[HSE] Ca2AuO2I (R-3m), +1.5% biaxial strain in the (10-10) plane: onset of strong absorption (10 per μm) = 4.012 eV, reflectance at 589 nm = 13.40 %, refractive index at 589 nm = 2.155, extinction coefficient at 589 nm = 0.000, refractive index at 193 nm = 2.304, extinction coefficient at 193 nm = 1.063
[B3PW91] Ag2SiSSe2 (Cmc21): onset of strong absorption (10 per μm) = 3.125 eV, reflectance at 589 nm = 21.19 %, refractive index at 589 nm = 2.706, extinction coefficient at 589 nm = 0.000, refractive index at 193 nm = 2.296, extinction coefficient at 193 nm = 1.614
[SCAN+rVV10] ordered Sr0.5Ca0.5P2O4 (Cm): onset of strong absorption (10 per μm) = 3.865 eV, reflectance at 589 nm = 10.92 %, refractive index at 589 nm = 1.987, extinction coefficient at 589 nm = 0.000, refractive index at 193 nm = 2.193, extinction coefficient at 193 nm = 0.508
[DFT-LDA] TlI-type tin(II) sulfide, uniaxially strained by +0.8% along [010]: onset of strong absorption (10 per μm) = 1.290 eV, reflectance at 589 nm = 55.84 %, refractive index at 589 nm = 5.324, extinction coefficient at 589 nm = 2.870, refractive index at 193 nm = 1.050, extinction coefficient at 193 nm = 2.039 [measured: unstrained SnS (orthorhombic): refractive index 3.6 (single crystal, infrared, extrapolated to zero wavelength, excluding lattice and free-carrier parts, infrared reflection)]
[r²SCAN] ordered Au2Cd0.5Hg0.5Br4 (Amm2), with the lattice vectors of Ag4CdHgBr8: onset of strong absorption (10 per μm) = 3.559 eV, reflectance at 589 nm = 15.85 %, refractive index at 589 nm = 2.322, extinction coefficient at 589 nm = 0.035, refractive index at 193 nm = 1.644, extinction coefficient at 193 nm = 1.242
[B3LYP] PtAgKF6 (P312): onset of strong absorption (10 per μm) = 4.398 eV, reflectance at 589 nm = 4.712 %, refractive index at 589 nm = 1.554, extinction coefficient at 589 nm = 0.000, refractive index at 193 nm = 1.703, extinction coefficient at 193 nm = 0.006
[r²SCAN] ZnN4H8Cl2 (C2/m): onset of strong absorption (10 per μm) = 6.065 eV, reflectance at 589 nm = 7.849 %, refractive index at 589 nm = 1.778, extinction coefficient at 589 nm = 0.000, refractive index at 193 nm = 2.256, extinction coefficient at 193 nm = 0.300
[r2SCAN+rVV10] CdI3 (C2): onset of strong absorption (10 per μm) = 2.503 eV, reflectance at 589 nm = 20.81 %, refractive index at 589 nm = 2.677, extinction coefficient at 589 nm = 0.004, refractive index at 193 nm = 2.066, extinction coefficient at 193 nm = 0.925
[GGA-PBEsol] ordered MgSn0.5Si0.5As2 (I-4), +2% (100) biaxial strain: onset of strong absorption (10 per μm) = 1.712 eV, reflectance at 589 nm = 42.34 %, refractive index at 589 nm = 4.045, extinction coefficient at 589 nm = 1.615, refractive index at 193 nm = 1.162, extinction coefficient at 193 nm = 2.408
[evGW0@PBEsol] CdPb3S4 (P-43m): onset of strong absorption (10 per μm) = 2.643 eV, reflectance at 589 nm = 23.84 %, refractive index at 589 nm = 2.908, extinction coefficient at 589 nm = 0.013, refractive index at 193 nm = 1.420, extinction coefficient at 193 nm = 2.039
[r²SCAN] 4H-tin(IV) sulfide, uniaxially strained by +2% along [11-20]: onset of strong absorption (10 per μm) = 3.022 eV, reflectance at 589 nm = 24.34 %, refractive index at 589 nm = 2.947, extinction coefficient at 589 nm = 0.019, refractive index at 193 nm = 2.520, extinction coefficient at 193 nm = 2.276 [measured: unstrained SnS2 (P-3m1): refractive index 2.85 (in the basal plane)]